Calculated properties

1. cubic MgFeRhIr in F-43m, #216: DFT (r2SCAN) plasma frequency 5.24 eV, Fermi velocity v_F (rms) 6.45 ×10⁵ m/s, λ × ρ_0 12.4 ×10⁻¹⁶ Ω m², spin polarization of the current 69 %
2. orthorhombic Ca3Ni2Ga3 in Cmcm, #63: DFT (r2SCAN) plasma frequency 3.35 eV, Fermi velocity v_F (rms) 4.38 ×10⁵ m/s, λ × ρ_0 20.2 ×10⁻¹⁶ Ω m², lowest plasma frequency ω_p 1.54 eV, maximum plasma energy ħω_p 4.91 eV, resistivity scaling figure of merit ρλ for the best axis 9.52 ×10⁻¹⁶ Ω m²
3. orthorhombic LaPd2Al5 in Immm, #71: DFT (r2SCAN) plasma frequency 5.04 eV, Fermi velocity v_F (rms) 7.83 ×10⁵ m/s, λ × ρ_0 15.9 ×10⁻¹⁶ Ω m², lowest plasma frequency ω_p 4.44 eV, maximum plasma energy ħω_p 5.32 eV, resistivity scaling figure of merit ρλ for the best axis 14.1 ×10⁻¹⁶ Ω m²
4. orthorhombic Pr2Ni7P4 in Pmn2_1, #31: DFT (r2SCAN) plasma frequency 1.94 eV, Fermi velocity v_F (rms) 1.98 ×10⁵ m/s, λ × ρ_0 28.2 ×10⁻¹⁶ Ω m², lowest plasma frequency ω_p 1.37 eV, maximum plasma energy ħω_p 2.36 eV, resistivity scaling figure of merit ρλ for the best axis 19.1 ×10⁻¹⁶ Ω m²
5. tetragonal CaRhSi3 in I4mm, #107: DFT (r2SCAN) plasma frequency 4.38 eV, Fermi velocity v_F (rms) 5.87 ×10⁵ m/s, λ × ρ_0 15.9 ×10⁻¹⁶ Ω m², lowest plasma frequency ω_p 4.19 eV, maximum plasma energy ħω_p 4.75 eV, resistivity scaling figure of merit ρλ for the best axis 14.1 ×10⁻¹⁶ Ω m²
6. tetragonal Gd2IrAl4Ge2 in I4/mmm, #139: DFT (r2SCAN) plasma frequency 2.73 eV, Fermi velocity v_F (rms) 5.08 ×10⁵ m/s, λ × ρ_0 35.3 ×10⁻¹⁶ Ω m², lowest plasma frequency ω_p 1.50 eV, maximum plasma energy ħω_p 3.17 eV, resistivity scaling figure of merit ρλ for the best axis 26.0 ×10⁻¹⁶ Ω m²
7. orthorhombic ZrMoGe in Pnma, #62: DFT (r2SCAN) plasma frequency 2.98 eV, Fermi velocity v_F (rms) 3.87 ×10⁵ m/s, λ × ρ_0 22.9 ×10⁻¹⁶ Ω m², lowest plasma frequency ω_p 2.51 eV, maximum plasma energy ħω_p 3.31 eV, resistivity scaling figure of merit ρλ for the best axis 18.9 ×10⁻¹⁶ Ω m²
8. orthorhombic Ti3V3Pt2 in Pmm2, #25: DFT (r2SCAN) plasma frequency 2.45 eV, Fermi velocity v_F (rms) 2.58 ×10⁵ m/s, λ × ρ_0 22.3 ×10⁻¹⁶ Ω m², lowest plasma frequency ω_p 1.78 eV, maximum plasma energy ħω_p 3.14 eV, resistivity scaling figure of merit ρλ for the best axis 14.3 ×10⁻¹⁶ Ω m²
9. tetragonal Ca3MgPd4 in P4/mmm, #123: DFT (r2SCAN) plasma frequency 4.99 eV, Fermi velocity v_F (rms) 7.43 ×10⁵ m/s, λ × ρ_0 15.8 ×10⁻¹⁶ Ω m², lowest plasma frequency ω_p 4.80 eV, maximum plasma energy ħω_p 5.08 eV, resistivity scaling figure of merit ρλ for the best axis 14.5 ×10⁻¹⁶ Ω m²
10. trigonal VFe3Si2 in P-3m1, #164: DFT (r2SCAN) plasma frequency 1.24 eV, Fermi velocity v_F (rms) 1.53 ×10⁵ m/s, λ × ρ_0 56.3 ×10⁻¹⁶ Ω m², lowest plasma frequency ω_p 1.21 eV, maximum plasma energy ħω_p 1.25 eV, resistivity scaling figure of merit ρλ for the best axis 53.4 ×10⁻¹⁶ Ω m²
11. K2TlCdBr6 in P21/c: r2SCAN+rVV10 plasma frequency 1.34 eV, Fermi velocity v_F (rms) 2.41 ×10⁵ m/s, λ × ρ_0 69.4 ×10⁻¹⁶ Ω m², lowest plasma frequency ω_p 1.09 eV, maximum plasma energy ħω_p 1.46 eV, resistivity scaling figure of merit ρλ for the best axis 55.9 ×10⁻¹⁶ Ω m²
12. cubic Ti2NiIr in Fm-3m, #225: DFT (r2SCAN) plasma frequency 4.38 eV, Fermi velocity v_F (rms) 3.51 ×10⁵ m/s, λ × ρ_0 9.31 ×10⁻¹⁶ Ω m²
13. MoIr2Si3 in Pmc21: DFT (r2SCAN) plasma frequency 3.28 eV, Fermi velocity v_F (rms) 2.80 ×10⁵ m/s, λ × ρ_0 14.9 ×10⁻¹⁶ Ω m², lowest plasma frequency ω_p 1.87 eV, maximum plasma energy ħω_p 4.70 eV, resistivity scaling figure of merit ρλ for the best axis 8.51 ×10⁻¹⁶ Ω m²
14. monoclinic Mn2TiSe4 in Cm, #8: DFT (r2SCAN) plasma frequency 0.60 eV, Fermi velocity v_F (rms) 1.92 ×10⁵ m/s, λ × ρ_0 296 ×10⁻¹⁶ Ω m², lowest plasma frequency ω_p 0.40 eV, maximum plasma energy ħω_p 0.87 eV, resistivity scaling figure of merit ρλ for the best axis 159 ×10⁻¹⁶ Ω m²
15. hexagonal Mg3Rh3CuGa2 in P-62m, #189: DFT (r2SCAN) plasma frequency 4.97 eV, Fermi velocity v_F (rms) 6.90 ×10⁵ m/s, λ × ρ_0 14.3 ×10⁻¹⁶ Ω m², lowest plasma frequency ω_p 4.35 eV, maximum plasma energy ħω_p 5.25 eV, resistivity scaling figure of merit ρλ for the best axis 13.7 ×10⁻¹⁶ Ω m²
16. YVFe2 in P4/mmm: DFT (r2SCAN) plasma frequency 3.81 eV, Fermi velocity v_F (rms) 2.61 ×10⁵ m/s, λ × ρ_0 10.6 ×10⁻¹⁶ Ω m², lowest plasma frequency ω_p 2.88 eV, maximum plasma energy ħω_p 4.20 eV, resistivity scaling figure of merit ρλ for the best axis 9.17 ×10⁻¹⁶ Ω m²
17. Ca3ZnGa2 in Cmmm: DFT (r2SCAN) plasma frequency 5.99 eV, Fermi velocity v_F (rms) 8.30 ×10⁵ m/s, λ × ρ_0 11.8 ×10⁻¹⁶ Ω m², lowest plasma frequency ω_p 5.89 eV, maximum plasma energy ħω_p 6.06 eV, resistivity scaling figure of merit ρλ for the best axis 11.5 ×10⁻¹⁶ Ω m²
18. trigonal Ba2RhBi6 in P-3m1, #164: r2SCAN+rVV10 plasma frequency 3.50 eV, Fermi velocity v_F (rms) 5.76 ×10⁵ m/s, λ × ρ_0 24.7 ×10⁻¹⁶ Ω m², lowest plasma frequency ω_p 2.67 eV, maximum plasma energy ħω_p 3.85 eV, resistivity scaling figure of merit ρλ for the best axis 21.0 ×10⁻¹⁶ Ω m²
19. tetragonal Y2ScMgC in P4/mmm, #123: DFT (r2SCAN) plasma frequency 2.15 eV, Fermi velocity v_F (rms) 2.18 ×10⁵ m/s, λ × ρ_0 27.3 ×10⁻¹⁶ Ω m², lowest plasma frequency ω_p 1.83 eV, maximum plasma energy ħω_p 2.68 eV, resistivity scaling figure of merit ρλ for the best axis 21.0 ×10⁻¹⁶ Ω m²
20. monoclinic HfTi2NiPd3As4 in Pm, #6: DFT (r2SCAN) plasma frequency 0.91 eV, Fermi velocity v_F (rms) 2.07 ×10⁵ m/s, λ × ρ_0 129 ×10⁻¹⁶ Ω m², lowest plasma frequency ω_p 0.67 eV, maximum plasma energy ħω_p 1.04 eV, resistivity scaling figure of merit ρλ for the best axis 88.4 ×10⁻¹⁶ Ω m²
21. tetragonal Rh2MnIn in P4/mmm, #123: DFT (r2SCAN) plasma frequency 4.53 eV, Fermi velocity v_F (rms) 5.60 ×10⁵ m/s, λ × ρ_0 14.9 ×10⁻¹⁶ Ω m², lowest plasma frequency ω_p 4.42 eV, maximum plasma energy ħω_p 4.75 eV, resistivity scaling figure of merit ρλ for the best axis 13.2 ×10⁻¹⁶ Ω m²
22. orthorhombic Sc3V3Ru10B4 in Amm2, #38: DFT (r2SCAN) plasma frequency 3.09 eV, Fermi velocity v_F (rms) 2.71 ×10⁵ m/s, λ × ρ_0 15.0 ×10⁻¹⁶ Ω m², lowest plasma frequency ω_p 2.13 eV, maximum plasma energy ħω_p 4.38 eV, resistivity scaling figure of merit ρλ for the best axis 7.57 ×10⁻¹⁶ Ω m²
23. tetragonal NpIr2Si2 in P4/nmm, #129: DFT (r2SCAN) plasma frequency 3.22 eV, Fermi velocity v_F (rms) 3.66 ×10⁵ m/s, λ × ρ_0 18.5 ×10⁻¹⁶ Ω m², lowest plasma frequency ω_p 2.10 eV, maximum plasma energy ħω_p 3.66 eV, resistivity scaling figure of merit ρλ for the best axis 14.8 ×10⁻¹⁶ Ω m²
24. Zr5AuIn4 in P4/mmm: DFT (r2SCAN) plasma frequency 4.02 eV, Fermi velocity v_F (rms) 5.01 ×10⁵ m/s, λ × ρ_0 16.2 ×10⁻¹⁶ Ω m², lowest plasma frequency ω_p 2.75 eV, maximum plasma energy ħω_p 4.52 eV, resistivity scaling figure of merit ρλ for the best axis 12.9 ×10⁻¹⁶ Ω m²
25. TaMn4Pt15 in P4/mmm: DFT (r2SCAN) plasma frequency 3.82 eV, Fermi velocity v_F (rms) 3.58 ×10⁵ m/s, λ × ρ_0 14.0 ×10⁻¹⁶ Ω m², lowest plasma frequency ω_p 3.29 eV, maximum plasma energy ħω_p 4.06 eV, resistivity scaling figure of merit ρλ for the best axis 12.5 ×10⁻¹⁶ Ω m²
26. tetragonal europium disilicide (EuSi2) in I4_1/amd, #141: DFT (r2SCAN) plasma frequency 2.65 eV, Fermi velocity v_F (rms) 3.98 ×10⁵ m/s, λ × ρ_0 29.7 ×10⁻¹⁶ Ω m², lowest plasma frequency ω_p 2.36 eV, maximum plasma energy ħω_p 2.78 eV, resistivity scaling figure of merit ρλ for the best axis 27.4 ×10⁻¹⁶ Ω m²
27. orthorhombic Y2Ni5Zn5 in Pmmm, #47: DFT (r2SCAN) plasma frequency 4.49 eV, Fermi velocity v_F (rms) 4.74 ×10⁵ m/s, λ × ρ_0 12.6 ×10⁻¹⁶ Ω m², lowest plasma frequency ω_p 3.75 eV, maximum plasma energy ħω_p 5.41 eV, resistivity scaling figure of merit ρλ for the best axis 8.59 ×10⁻¹⁶ Ω m²
28. TiRhP in P-62m: DFT (r2SCAN) plasma frequency 1.82 eV, Fermi velocity v_F (rms) 2.11 ×10⁵ m/s, λ × ρ_0 33.0 ×10⁻¹⁶ Ω m², lowest plasma frequency ω_p 1.70 eV, maximum plasma energy ħω_p 2.05 eV, resistivity scaling figure of merit ρλ for the best axis 27.2 ×10⁻¹⁶ Ω m²
29. BaPd3Zn9 in C2/m: DFT (r2SCAN) plasma frequency 4.35 eV, Fermi velocity v_F (rms) 5.62 ×10⁵ m/s, λ × ρ_0 15.6 ×10⁻¹⁶ Ω m², lowest plasma frequency ω_p 4.16 eV, maximum plasma energy ħω_p 4.45 eV, resistivity scaling figure of merit ρλ for the best axis 15.3 ×10⁻¹⁶ Ω m²
30. Ca2RuO4 in Cmce: DFT (r2SCAN) plasma frequency 2.56 eV, Fermi velocity v_F (rms) 4.23 ×10⁵ m/s, λ × ρ_0 33.0 ×10⁻¹⁶ Ω m², lowest plasma frequency ω_p 0.40 eV, maximum plasma energy ħω_p 3.13 eV, resistivity scaling figure of merit ρλ for the best axis 22.1 ×10⁻¹⁶ Ω m²
31. LiCm2IrO6 in P21/c: DFT (r2SCAN) plasma frequency 0.52 eV, Fermi velocity v_F (rms) 0.98 ×10⁵ m/s, λ × ρ_0 202 ×10⁻¹⁶ Ω m², lowest plasma frequency ω_p 0.33 eV, maximum plasma energy ħω_p 0.63 eV, resistivity scaling figure of merit ρλ for the best axis 158 ×10⁻¹⁶ Ω m²
32. hexagonal Hf4ZnC2As in P-6m2, #187: DFT (r2SCAN) plasma frequency 4.20 eV, Fermi velocity v_F (rms) 4.55 ×10⁵ m/s, λ × ρ_0 13.7 ×10⁻¹⁶ Ω m², lowest plasma frequency ω_p 1.90 eV, maximum plasma energy ħω_p 4.96 eV, resistivity scaling figure of merit ρλ for the best axis 9.94 ×10⁻¹⁶ Ω m²